Formula; Space group; Theory; Result
tetragonal RuIrNiAl₃; P4mm, tetragonal; GGA-PBEsol; "unit cell volume 76.67 Å³; number of atoms in the cell 6"
tetragonal WRuO₄; P4̄2₁m, tetragonal; GGA-PBEsol; "conventional cell volume 128.9 Å³; number of atoms in the cell 12"
tetragonal Ga₄AlN₅; I4̄, tetragonal; GGA-PBEsol; "conventional cell volume 223.8 Å³; number of formula units Z 2"
tetragonal Cd₂SnSiP₄; I4̄, tetragonal; PET-OMat-S (machine-learned potential); "unit cell volume 381.8 Å³; number of atoms in the cell 16; volume per atom 23.86 Å³"